DFT results

barium magnesium germanide Ba3Mg4Ge4 [I4/mmm, no. 139]
functional: DFT (r2SCAN)
unit cell volume: 591.1 Å³
number of formula units Z: 2

IrCs2ClBr5 [I4mm, no. 107]
functional: DFT (r2SCAN)
unit cell volume (18 atoms): 609.8 Å³

zinc blende ZnS [F-43m, no. 216]
functional: r2SCAN+rVV10
conventional cell volume: 154.8 Å³
number of formula units Z: 4

GaPb2SbO6 [P4/mmm, no. 123]
functional: DFT-PBE
volume of the conventional unit cell: 133.9 Å³
number of atoms in the cell: 10

Ca3TiO5 [C2/m]
functional: DFT (r2SCAN)
cell volume: 494.3 Å³
number of atoms in the cell: 36

MnNi4 [I4/m]
functional: DFT (r2SCAN)
cell volume (Z = 2): 111.0 Å³
volume per atom: 11.10 Å³

hafnium(IV) telluride (HfTe2) [P63mc, no. 186]
functional: vdW-DF3-opt1
cell volume (6 atoms): 179.2 Å³
volume per atom: 29.86 Å³

MnRhCoGa intermetallic [F-43m, no. 216]
functional: DFT-PBEsol
cell volume: 197.4 Å³
number of atoms in the cell: 16
volume per atom: 12.34 Å³